When Pu<sub>2</sub>Ba<sub>2</sub>O<sub>7</sub> (Imma, orthorhombic) is calculated with r2SCAN+U, the spin splitting between the valence band edges is 0.86 eV and the conduction band edge splitting ΔE<sub>c</sub> between spin channels is 0.58 eV.
We ran r2SCAN on K<sub>2</sub>Cs (10-10) (P6<sub>3</sub>/mmc, hexagonal) (outermost layer a half-occupied layer of K, subsurface 2 K and Cs<sub>2</sub>K) and found that its Δz of surface K (positive away from the slab center) is -0.26 Å.
We ran r2SCAN on Ba3Pt2ZrO9 (P63/mmc) and found that its strongest IR peak position is 671 1/cm, its integrated molar absorption coefficient of the strongest IR band is 2891 km/mol, its sum of infrared (IR) band intensities is 13767 km/mol and its highest LO frequency of the IR-active modes is 763 1/cm.
We ran PBEsol on TiHf<sub>3</sub>N<sub>3</sub> (R3m, rhombohedral) and found that its volume is 12 A^3/atom.